Simulation summary

crystal & space group & case & functional & remark & net spin moment [μB/atom] \\
\hline
monoclinic CrTaSe4 & P2/m, #10 & - & r2SCAN+rVV10 & - & 0.0 \\
alpha-quartz GeO2 & - & - & DFT-r2SCAN & - & 0.0 \\
cubic Fe2TaGa & Fm-3m, #225 & - & DFT-r2SCAN & - & 0.0 \\
tetragonal EuBi2O4I & P4/mmm, #123 & - & DFT-r2SCAN & - & 0.0 \\
monoclinic NaCrTiS4 & Cm, #8 & at 5 GPa & DFT (LDA) & - & 0.4 \\
hexagonal TiPtZn & P63/mmc, #194 & - & DFT-r2SCAN & - & 0.0 \\
monoclinic RbAm2SbS8 & Cm, #8 & - & r2SCAN+rVV10 & - & 0.8 \\
BiSb2S5 & Ama2 & - & r2SCAN+rVV10 & - & 0.0 \\
orthorhombic Y3Co2Sn3 & Cmcm, #63 & - & DFT-r2SCAN & - & 0.0 \\
orthorhombic CrIrO4 & Cmmm, #65 & - & r2SCAN+U & - & 0.3 \\
monoclinic Cr2Pd5Pt5 & C2/m, #12 & - & DFT-r2SCAN & - & 0.0 \\
tetragonal K3Ta2O7 & I4/mmm, #139 & - & DFT-r2SCAN & the magnetic order is undecided & 0.1 \\
orthorhombic Ca2IrN & Cmcm, #63 & - & DFT (LDA) & - & 0.0 \\
KMnS2 & C2/c & - & DFT-r2SCAN & - & 0.0 \\
orthorhombic PaVO5 & Pbcm, #57 & - & r2SCAN+rVV10 & - & 0.0 \\
monoclinic KEuGeSe4 & P21/m, #11 & - & r2SCAN+rVV10 & - & 0.0 \\